DFT results

r2SCAN+U shifted to the HSE06 gap predicts that KMo(SO4)2 [P-3] has a refractive index at 589 nm (across c) of 1.70 and a refractive index at 589 nm (along c) of 1.72. r2SCAN+rVV10 shifted to the HSE06 gap predicts that C10H8Cl2N2S2Sn [C2/c, No. 15] has a refractive index at 589 nm (at 10° from c) of 1.91, a refractive index at 589 nm (along b) of 1.97 and a refractive index at 589 nm (at 20° from a) of 2.07. r2SCAN shifted to the HSE06 gap gives K2TcO4 [C2/m, No. 12] a refractive index at 589 nm (nearly perpendicular to the ab plane) of 1.79, a refractive index at 589 nm (at 16° from a) of 1.86 and a refractive index at 589 nm (at 16° from b) of 1.87. r2SCAN shifted to the HSE06 gap gives Nb2Ru3Sn2 [R3m, No. 160] a refractive index at 589 nm (across c) of 6.28 and a refractive index at 589 nm (along c) of 5.96. As measured, Bi4Ti3O12 (phase not stated) has a refractive index of 2.59 (single crystal) and a refractive index of 2.6725 (at 589 nm). r2SCAN shifted to the HSE06 gap predicts that orthorhombic bismuth titanate [Aea2, No. 41] has a refractive index at 589 nm (along a) of 2.45, a refractive index at 589 nm (along b) of 2.49 and a refractive index at 589 nm (along c) of 2.43. r2SCAN shifted to the HSE06 gap predicts that AgHgPS3 [Cc, No. 9] has a refractive index at 589 nm (nearly perpendicular to the bc plane) of 2.87, a refractive index at 589 nm (at 10° from c) of 3.15 and a refractive index at 589 nm (along b) of 3.23. r2SCAN shifted to the HSE06 gap gives BaCu2F8 [I422, No. 97] a refractive index at 589 nm (across c) of 1.55 and a refractive index at 589 nm (along c) of 1.70. r2SCAN shifted to the HSE06 gap predicts that Ca2PtO4 [Cmmm, No. 65] has a refractive index at 589 nm (along a) of 1.95, a refractive index at 589 nm (along b) of 2.05 and a refractive index at 589 nm (along c) of 2.22. r2SCAN+rVV10 shifted to the HSE06 gap gives AgInSnSe4 [Imma, No. 74] a refractive index at 589 nm (along a) of 2.93, a refractive index at 589 nm (along b) of 3.17 and a refractive index at 589 nm (along c) of 3.11. r2SCAN+U shifted to the HSE06 gap gives RbCeMgBr6 [P-31c] a refractive index at 589 nm (across c) of 1.64 and a refractive index at 589 nm (along c) of 1.62. r2SCAN shifted to the HSE06 gap predicts that NaAgSiF6 [P312] has a refractive index at 589 nm (across c) of 1.42 and a refractive index at 589 nm (along c) of 1.41. r2SCAN shifted to the HSE06 gap gives Li7OF5 [Cmcm, No. 63] a refractive index at 589 nm (along a) of 1.43, a refractive index at 589 nm (along b) of 1.46 and a refractive index at 589 nm (along c) of 1.46. r2SCAN+rVV10 shifted to the HSE06 gap predicts that YPSe3S [P-1] has a refractive index at 589 nm (at 16° from c) of 2.50, a refractive index at 589 nm (at 12° from b) of 2.69 and a refractive index at 589 nm (at 4° from a) of 2.73. r2SCAN+U shifted to the HSE06 gap predicts that TlU(PO4)2 [P-3m1] has a refractive index at 589 nm (across c) of 1.81 and a refractive index at 589 nm (along c) of 1.83. r2SCAN shifted to the HSE06 gap predicts that ZnPdP2O7 [Imma, No. 74] has a refractive index at 589 nm (along a) of 1.87, a refractive index at 589 nm (along b) of 1.94 and a refractive index at 589 nm (along c) of 2.00. r2SCAN+U shifted to the HSE06 gap gives stibivanite (VSb2O5) [C2/c, No. 15] a refractive index at 589 nm (nearly perpendicular to the bc plane) of 2.12, a refractive index at 589 nm (along b) of 2.15 and a refractive index at 589 nm (at 8° from c) of 2.15. r2SCAN+U shifted to the HSE06 gap predicts that MgVF6 [C2/m] has a refractive index at 589 nm (at 48° from a) of 1.53, a refractive index at 589 nm (along b) of 1.55 and a refractive index at 589 nm (at 13° from c) of 1.55. r2SCAN shifted to the HSE06 gap gives Na2CeNpN4 [P2/m, No. 10] a refractive index at 589 nm (nearly perpendicular to the bc plane) of 2.37, a refractive index at 589 nm (along b) of 3.05 and a refractive index at 589 nm (at 5° from c) of 3.20. r2SCAN+rVV10 shifted to the HSE06 gap predicts that C20H10F10 [P-1, No. 2] has a refractive index at 589 nm (at 50° from c) of 1.49, a refractive index at 589 nm (at 38° from a) of 1.84 and a refractive index at 589 nm (at 32° from b) of 3.48. r2SCAN+rVV10 shifted to the HSE06 gap gives C8H12O4S [P21] a refractive index at 589 nm (along b) of 1.61, a refractive index at 589 nm (along c) of 1.63 and a refractive index at 589 nm (perpendicular to the bc plane) of 1.71. r2SCAN shifted to the HSE06 gap predicts that AgBiZnF6 [P-31c, No. 163] has a refractive index at 589 nm (across c) of 1.69 and a refractive index at 589 nm (along c) of 1.64. r2SCAN+rVV10 shifted to the HSE06 gap predicts that Ca3AlSb3 [Pnma, No. 62] has a refractive index at 589 nm (along a) of 4.09, a refractive index at 589 nm (along b) of 4.25 and a refractive index at 589 nm (along c) of 4.57. r2SCAN+rVV10 shifted to the HSE06 gap predicts that Na6Si2Se7 [C2/c, No. 15] has a refractive index at 589 nm (at 35° from a) of 2.22, a refractive index at 589 nm (along b) of 2.23 and a refractive index at 589 nm (at 20° from c) of 2.24. r2SCAN+rVV10 shifted to the HSE06 gap gives Cs2BaUSe4 [P2/m, No. 10] a refractive index at 589 nm (at 33° from c) of 2.11, a refractive index at 589 nm (at 16° from a) of 2.26 and a refractive index at 589 nm (along b) of 2.28. r2SCAN shifted to the HSE06 gap gives Na4LiReO6 [C2/m] a refractive index at 589 nm (along b) of 2.07, a refractive index at 589 nm (at 56° from a) of 2.09 and a refractive index at 589 nm (at 30° from c) of 2.15. r2SCAN shifted to the HSE06 gap predicts that Gd2GeWO8 [I-4, No. 82] has a refractive index at 589 nm (across c) of 2.11 and a refractive index at 589 nm (along c) of 2.04. r2SCAN+U shifted to the HSE06 gap predicts that NaCa2MoF8 [Cmmm] has a refractive index at 589 nm (along a) of 1.47, a refractive index at 589 nm (along b) of 1.48 and a refractive index at 589 nm (along c) of 1.50. r2SCAN+U shifted to the HSE06 gap predicts that ZnNiP2O7 [P-1, No. 2] has a refractive index at 589 nm (at 29° from c) of 1.70, a refractive index at 589 nm (at 46° from a) of 1.72 and a refractive index at 589 nm (at 29° from b) of 1.74. r2SCAN+U+rVV10 shifted to the HSE06 gap gives KPbCoCl5 [C2/c] a refractive index at 589 nm (perpendicular to the bc plane) of 1.80, a refractive index at 589 nm (along c) of 1.82 and a refractive index at 589 nm (along b) of 1.83. r2SCAN+rVV10 shifted to the HSE06 gap gives In3SBr7 [P3m1, No. 156] a refractive index at 589 nm (across c) of 2.19 and a refractive index at 589 nm (along c) of 2.15. r2SCAN+rVV10 shifted to the HSE06 gap gives C6H8N2O6 [C2/c] a refractive index at 589 nm (at 42° from c) of 1.51, a refractive index at 589 nm (at 32° from a) of 1.83 and a refractive index at 589 nm (along b) of 1.89. r2SCAN+U+rVV10 shifted to the HSE06 gap gives TlCdVBr6 [C2, No. 5] a refractive index at 589 nm (at 39° from a) of 2.13, a refractive index at 589 nm (along b) of 2.21 and a refractive index at 589 nm (at 40° from c) of 2.30.